Simulation summary

CoPt3Al2 in Cm by PBEsol -> average distance from Pt to its 12 nearest neighbors 2.721 Å